GGA-PBE predicts that Pt in Fm-3m has a unit cell volume of 62.50 Å³ and a number of atoms in the cell of 4.

r²SCAN predicts that Cd3GaN in Pm-3m has a unit-cell volume of 96.98 Å³ and a number of atoms in the cell of 5.

r²SCAN predicts that Ba2(O2)F2 in I4/mmm has a cell volume V of 211.0 Å³, a number of atoms in the cell of 12 and a volume per atom of 17.58 Å³.

r²SCAN gives VCoGe in F-43m a unit cell volume (Z = 4) of 163.6 Å³ and a volume per atom of 13.63 Å³.

GGA-PBE gives Sr2TiCrO6 in P4/mmm a volume of the unit cell of 118.2 Å³ and a number of atoms in the cell of 10.

vdW-DF3-opt1 gives CsMg4As3 in P4/mmm a conventional cell volume of 209.3 Å³ and a number of formula units Z of 1.

GGA-PBEsol predicts that vacancy-ordered double perovskite Rb2SnCl6 has a unit cell volume of 1021 Å³ and a number of formula units Z of 4.

r²SCAN gives Mg6Se5S in P-62m a cell volume V (12 atoms) of 240.8 Å³.

B3LYP predicts that rhombohedral Cs4PbBr6 has a unit cell volume (hexagonal axes, 66 atoms) of 3146 Å³.

r2SCAN+rVV10 gives CsGdCdSe3 in Cmcm a conventional cell volume (24 atoms) of 754.3 Å³.

rVV10 gives HfGe3S2Se6 in Pm a volume of the unit cell of 287.4 Å³ and a number of formula units Z of 1.

r²SCAN predicts that Ti3Ta3Si4 in Amm2 has a conventional cell volume (20 atoms) of 306.2 Å³.

r²SCAN predicts that B2 ScRh in Pm-3m has a cell volume (Z = 1) of 33.16 Å³ and a volume per atom of 16.58 Å³.

HISS gives ScAuTe2 in R-3m a volume of the conventional unit cell (hexagonal axes) of 317.2 Å³ and a number of atoms in the cell of 12.

r²SCAN predicts that La2BiTe in I41/amd has a unit cell volume (Z = 4) of 569.8 Å³ and a volume per atom of 35.61 Å³.

vdW-DF-cx predicts that RbMgZnBO3Br2 in R3 has a cell volume V (hexagonal axes) of 647.4 Å³ and a number of formula units Z of 3.